First-principles data

We ran r2SCAN on K-struvite (KMgPO4·6H2O) (remark: signs depend on the cell's orientation) and found that its second-harmonic coefficient (d33) is 0.85 pm/V, its second-harmonic coefficient (d31) is -0.49 pm/V and its second-harmonic coefficient (d32) is -0.48 pm/V.
When TeSe (P1) is calculated with r2SCAN (remark: signs depend on the cell's orientation), the second-harmonic coefficient (d11) is 478 pm/V, the second-harmonic coefficient (d12) is -385 pm/V, the second-harmonic coefficient (d14) is 62.6 pm/V, the second-harmonic coefficient (d22) is -58.2 pm/V, the second-harmonic coefficient (d13) is 23.4 pm/V and the second-harmonic coefficient (d16) is -17.2 pm/V.
When kesterite Cu2ZnGeS4 is calculated with r2SCAN (remark: signs depend on the cell's orientation), the second-harmonic coefficient (d14) is -36.4 pm/V and the second-harmonic coefficient (d31) is -24.2 pm/V.
We ran r2SCAN on WMoSeS3 (P-6m2, #187) (remark: signs depend on the cell's orientation) and found that its second-harmonic coefficient (d22) is -13.8 pm/V.
We ran r2SCAN on Ga2GeO4 (Ama2, #40) (remark: signs depend on the cell's orientation) and found that its second-harmonic coefficient (d33) is -4.73 pm/V, its second-harmonic coefficient (d31) is -1.63 pm/V and its second-harmonic coefficient (d32) is -0.33 pm/V.
We ran r2SCAN on La5GaSe8 (I-4, #82) (remark: signs depend on the cell's orientation) and found that its second-harmonic coefficient (d14) is 10.4 pm/V and its second-harmonic coefficient (d31) is 2.31 pm/V.
When Mg2InNbN4 (Pmn2_1, #31) is calculated with r2SCAN (remark: signs depend on the cell's orientation), the second-harmonic coefficient (d31) is 7.30 pm/V, the second-harmonic coefficient (d32) is 5.23 pm/V and the second-harmonic coefficient (d33) is -4.71 pm/V.
We ran r2SCAN on BaAgIrF6 (P312) (remark: signs depend on the cell's orientation) and found that its second-harmonic coefficient (d22) is -0.27 pm/V.